| formula | symmetry | functional | remark | result |
|---|---|---|---|---|
| TaRhZn2 | P4mm | DFT-PBEsol | - | cell volume V (4 atoms) 58.23 Å³ |
| AgCo<sub>4</sub>MnSe<sub>3</sub>Te<sub>5</sub> | Cm | DFT-PBEsol | - | cell volume V (28 atoms) 576.1 Å³ |
| FrKBr2 | R-3m | PET-MAD-S 1.6+D3(BJ) (machine-learned potential) | - | cell volume V (hexagonal axes, Z = 3) 510.2 Å³; volume per atom 42.51 Å³ |
| aluminum iron oxide AlFeO<sub>3</sub> | Amm2 | DFT-PBEsol | not the ground state | cell volume V (10 atoms) 100.9 Å³; volume per atom 10.09 Å³ |
| AsBiFr<sub>4</sub>P<sub>4</sub> | Fmm2 | DFT-r2SCAN | - | cell volume V (40 atoms) 1672 Å³ |
| intermetallic MgHfAgZn | F-43m | DFT-PBEsol | - | cell volume V 281.1 Å³; number of formula units Z 4 |
| intermetallic Co<sub>3</sub>NiCu<sub>2</sub> | P4mm | PET-OMat-S (machine-learned potential) | - | cell volume V (6 atoms) 66.98 Å³ |
| silver hydride Ag<sub>2</sub>H | P-3m1 | SevenNet-0 (machine-learned potential) | - | cell volume V 38.41 Å³; number of formula units Z 1 |
| lithium bromide LiBr | R-3 | DFT-PBE | - | cell volume V (hexagonal axes) 1272 Å³; number of formula units Z 18 |
| intermetallic YCoGa<sub>2</sub> | Cmcm | MACE-MPA-0 (machine-learned potential) | - | cell volume V (Z = 4) 275.4 Å³ |
| tantalum niobium arsenide Ta<sub>3</sub>NbAs<sub>4</sub> | C2 | r²SCAN+SOC | - | cell volume V 278.3 Å³; number of formula units Z 2 |
| strontium palladium chloride SrPdCl<sub>6</sub> | R-3m | r²SCAN+rVV10 | - | cell volume V (hexagonal axes) 592.1 Å³; number of atoms in the cell 24; volume per atom 24.67 Å³ |